DFT results

rhombohedral Sr2Pb7O16 (R-3) was studied in r2SCAN meta-GGA, where its unit cell volume (hexagonal axes) equals 1058 Å³ and its number of atoms in the cell equals 75.
NdB4 (P4/mbm) was studied in optB88-vdW, where its unit cell volume equals 216.0 Å³ and its number of formula units Z equals 4.
hexagonal Lu5In3 (P63/mcm) was studied in rev-vdW-DF2, where its unit cell volume (Z = 2) equals 423.4 Å³.
monoclinic RbAgMnCl4 (P21/m) was studied in r2SCAN+U+rVV10, where its unit cell volume (Z = 2) equals 373.4 Å³ and its volume per atom equals 26.67 Å³.
Within r2SCAN meta-GGA, hexagonal YbCu2Al (P63/mmc) is found to have a unit cell volume (8 atoms) of 141.8 Å³.
TiNb6Au (Amm2) was studied in r2SCAN meta-GGA, where its unit cell volume (Z = 2) equals 283.0 Å³.
orthorhombic SiGeO4 (Cmmm) was studied in r2SCAN meta-GGA, where its unit cell volume equals 102.6 Å³ and its number of formula units Z equals 2.
Within r2SCAN+rVV10, monoclinic K3Mn2USe6 (C2/m) is found to have a unit cell volume (Z = 2) of 630.2 Å³.
Within r2SCAN meta-GGA, tetragonal ThFeB (I41md) is found to have a unit cell volume of 198.8 Å³ and a number of atoms in the cell of 12.
Within r2SCANh, cubic germanium monosulfide (Fm-3m) is found to have a unit cell volume of 157.5 Å³, a number of formula units Z of 4 and a volume per atom of 19.69 Å³.
Within r2SCAN meta-GGA, monoclinic Ba8CaTe3O18 (C2/c) is found to have a unit cell volume of 1914 Å³ and a number of atoms in the cell of 120.
Within MACE-MPA-0 (machine-learned potential), monoclinic Pd8AgGe2 (C2/m) is found to have a unit cell volume (Z = 2) of 345.4 Å³.
pyrite-type MgSe2 was studied in r2SCAN meta-GGA, where its unit cell volume equals 271.2 Å³ and its number of atoms in the cell equals 12.
tetragonal CaSiP2 (I-42d) was studied in r2SCAN meta-GGA, where its unit cell volume equals 346.4 Å³ and its number of atoms in the cell equals 16.
Within HSE06 hybrid DFT, monoclinic Na2TiO3 (C2/c) is found to have a unit cell volume of 524.2 Å³, a number of atoms in the cell of 48 and a volume per atom of 10.92 Å³.
trigonal NaLiBe2P2 (P-3m1) was studied in GGA-PBEsol, where its unit cell volume equals 90.75 Å³ and its number of atoms in the cell equals 6.
rhombohedral potassium sodium niobate (R3) was studied in r2SCAN meta-GGA, where its unit cell volume (hexagonal axes, 30 atoms) equals 380.7 Å³ and its volume per atom equals 12.69 Å³.
monoclinic TaMo7 (P2/m) was studied in GGA-PBE, where its unit cell volume equals 128.3 Å³ and its number of formula units Z equals 1.
La2HFCl4 (C2/m) was studied in SevenNet-0+D3(BJ) (machine-learned potential) (remark: doubtful: it relaxed to a cell whose proportions differ from the given one's by over 8%), where its unit cell volume equals 702.8 Å³ and its number of atoms in the cell equals 32.
orthorhombic GeSiP2Cl2 (Pmm2) was studied in r2SCAN+D3(BJ), where its unit cell volume equals 141.6 Å³ and its number of formula units Z equals 1.
Within GGA-PBEsol, pyrite iron disulfide is found to have a unit cell volume (12 atoms) of 151.3 Å³.
triclinic Na2Mg(SO3)2·2H2O (P-1) was studied in r2SCAN+rVV10, where its unit cell volume (Z = 1) equals 187.2 Å³.
Within PET-MAD-S 1.6 (machine-learned potential), monoclinic PdPt (C2/m) is found to have a unit cell volume (Z = 4) of 121.2 Å³.
tetragonal K4CuO4 (I-42m) was studied in r2SCAN meta-GGA, where its unit cell volume (Z = 2) equals 437.4 Å³ and its volume per atom equals 24.30 Å³.
Within GGA-PBEsol, monoclinic Ag2ZnSnSe3Te (Cm) is found to have a unit cell volume of 431.3 Å³ and a number of formula units Z of 2.
Within DFT-LDA, hexagonal Zr6FeBi2 (P-62m) is found to have a unit cell volume of 187.7 Å³, a number of formula units Z of 1 and a volume per atom of 20.86 Å³.
Ba7Pt(BO3)6 (R-3) was studied in r2SCAN meta-GGA, where its unit cell volume (hexagonal axes, 96 atoms) equals 1410 Å³ and its volume per atom equals 14.69 Å³.
orthorhombic ZrTaNb4W2S16 (Amm2) was studied in r2SCAN+D3(BJ), where its unit cell volume (Z = 2) equals 934.3 Å³.
Within r2SCAN meta-GGA, rhombohedral Lu2MgSe4 (R-3m) is found to have a unit cell volume (hexagonal axes) of 538.9 Å³, a number of atoms in the cell of 21 and a volume per atom of 25.66 Å³.
Within PET-OMat-S (machine-learned potential), 2H-aluminum phosphide is found to have a unit cell volume (Z = 2) of 83.54 Å³.
Nb6NiZn (Pm-3) was studied in GGA-PBEsol, where its unit cell volume (Z = 1) equals 129.5 Å³.
Within r2SCAN+rVV10, monoclinic Ni2TaTe2 (C2/m) is found to have a unit cell volume of 389.8 Å³ and a number of formula units Z of 4.